Calculated properties

LiMoO₇P₂ (space group P2₁, No. 4) | r2SCAN+U | conventional cell volume (Z = 2) 277.4 Å³
O₉SnSr₃Ti₂ (space group P3̄m1, No. 164) | rigid-ion Morse (force field) | conventional cell volume 187.7 Å³ | number of formula units Z 1
indium (space group Im3̄m, No. 229) | PBEsol | conventional cell volume 51.57 Å³ | number of atoms in the cell 2
lithium gallate (space group R3̄m, No. 166) | r²SCAN | conventional cell volume (hexagonal axes) 129.8 Å³ | number of formula units Z 3
MoO₁₂Re₃ (space group P4/mmm, No. 123) | PBE | conventional cell volume 215.5 Å³ | number of atoms in the cell 16
GaIn2P2As (space group P3m1) | MACE-MPA-0 (machine-learned potential) | conventional cell volume (Z = 1) 154.4 Å³ | volume per atom 25.73 Å³
CrO₅Sn (space group Pm, No. 6) | PBEsol | conventional cell volume 84.76 Å³ | number of formula units Z 1
C₉Li (space group P6/mmm, No. 191) | r²SCAN | conventional cell volume 348.4 Å³ | number of atoms in the cell 40
FeMn₆ (space group I4/mmm, No. 139) | r²SCAN | conventional cell volume (Z = 2) 196.0 Å³
Ga4PSb3 (space group P-4m2) | PET-OMat-S+D3(BJ) (machine-learned potential) | conventional cell volume 211.8 Å³ | number of formula units Z 1 | volume per atom 26.47 Å³
indium antimonide-I | revTPSS | conventional cell volume (Z = 4) 280.4 Å³
Ba5Sn (space group P4/mmm) | optPBE-vdW | conventional cell volume (Z = 1) 326.0 Å³
Rb3BaMg2H9 (space group P-3m1) | r²SCAN | conventional cell volume 259.1 Å³ | number of formula units Z 1 | volume per atom 17.27 Å³
Ag₄Au₃CuSb₄ (space group I4̄2m, No. 121) | HISS | conventional cell volume 497.6 Å³ | number of atoms in the cell 24
InLi₂SbSe₄ (space group I4̄m2, No. 119) | HISS | conventional cell volume 351.6 Å³ | number of atoms in the cell 16
LaCuO2 (space group P63/mmc) | WC | conventional cell volume 142.4 Å³ | number of formula units Z 2 | volume per atom 17.80 Å³
CdMg₃Se₂Te₂ (space group R3m, No. 160) | MACE-MPA-0 (machine-learned potential) | conventional cell volume (hexagonal axes, 24 atoms) 753.2 Å³
InTi₅ (space group Amm2, No. 38) | r²SCAN | conventional cell volume (12 atoms) 215.4 Å³
CaCuO₂ (space group Cmcm, No. 63) | PET-MAD-S 1.6 (machine-learned potential) | conventional cell volume 199.6 Å³ | number of atoms in the cell 16 | volume per atom 12.48 Å³
InPb₈Rb₅ (space group R3̄m, No. 166) | r2SCAN+rVV10 | conventional cell volume (hexagonal axes, 42 atoms) 1633 Å³
As₃BiFe₄V₄ (space group P4̄3m, No. 215) | SevenNet-l3i5 (machine-learned potential) | conventional cell volume (12 atoms) 180.6 Å³
rocksalt lead telluride | PW91 | conventional cell volume 280.6 Å³ | number of atoms in the cell 8
PS₂Y₃ (space group Immm, No. 71) | r²SCAN | conventional cell volume (Z = 2) 260.9 Å³
CoNb₆Ta₂ (space group Immm, No. 71) | HSE06 | conventional cell volume 306.0 Å³ | number of formula units Z 2 | volume per atom 17.00 Å³
Sr-122 (space group I4/mmm, No. 139) | SevenNet-0 (machine-learned potential) | conventional cell volume (10 atoms) 184.1 Å³ | volume per atom 18.41 Å³
Ti2SSe2Te (space group Pm) | r2SCAN+D3(BJ) | conventional cell volume 275.8 Å³ | number of formula units Z 2
CrN₄NbTi₂ (space group R3m, No. 160) | PBEsol | conventional cell volume (hexagonal axes) 225.3 Å³ | number of formula units Z 3
B2 InLa | PET-OMAD-S (machine-learned potential) | conventional cell volume 58.54 Å³ | number of formula units Z 1
Cs₅F₄I (space group C2/m, No. 12) | AM05 | conventional cell volume 682.9 Å³ | number of formula units Z 2
Ag₂In₂Si (space group Cm, No. 8) | LDA | conventional cell volume 188.1 Å³ | number of atoms in the cell 10
cubic cadmium fluoride | WC | conventional cell volume (Z = 4) 157.1 Å³
Ag₅NiSn₂ (space group Pmm2, No. 25) | r²SCAN | conventional cell volume (Z = 1) 141.7 Å³